First-principles data

trigonal ordered Na₀.₅Li₀.₅Se in P3m1, trigonal; revPBE; unit cell volume 196.3 Å³; number of atoms in the cell 8; volume per atom 24.54 Å³
orthorhombic YAsS in Pnma, orthorhombic; PBE0; unit cell volume 246.4 Å³; number of formula units Z 4
trigonal BaSc₂Si₂O₈ in P3̄c1, trigonal; GGA-PBE; unit cell volume (26 atoms) 444.6 Å³
Cr5MoSi2 in P-4m2; BEEF-vdW; unit cell volume 96.80 Å³; number of formula units Z 1
tetragonal ZnGeP₂ in P4̄m2, tetragonal; vdW-DF-cx; unit cell volume 79.46 Å³; number of formula units Z 1; volume per atom 19.87 Å³
Cs2TmZn3F12 in R-3m; r²SCAN; unit cell volume (hexagonal axes) 885.1 Å³; number of formula units Z 3; volume per atom 16.39 Å³
monoclinic Ni₃₄PdPt₄AuSnGe₃₈B in Cm, monoclinic; r²SCAN; unit cell volume 2206 Å³; number of formula units Z 2; volume per atom 13.79 Å³
tetragonal ScTl in P4/mmm, tetragonal; r²SCAN; unit cell volume (Z = 1) 45.86 Å³; volume per atom 22.93 Å³
orthorhombic ScSi in Pnma, orthorhombic; TPSS; unit cell volume (8 atoms) 143.1 Å³; volume per atom 17.89 Å³
orthorhombic Al₅P₂AsSb₂ in Imm2, orthorhombic; r²SCAN; unit cell volume 485.3 Å³; number of formula units Z 2
hexagonal YGaAlN₃ in P6₃mc, hexagonal; GGA-PBEsol; unit cell volume (Z = 2) 157.2 Å³
cubic V₄AgTe₈ in F4̄3m, cubic; MACE-MPA-0 (machine-learned potential); unit cell volume (Z = 4) 1378 Å³